First-principles data

Formula  Symmetry  Functional  Result
Ba2Pd2Ag  C2/m  PBEsol  unit-cell volume (10 atoms) 255.6 Å³
CuMn2F6  P21/c  r2SCAN+U  cell volume V 413.3 Å³; number of atoms in the cell 36; volume per atom 11.48 Å³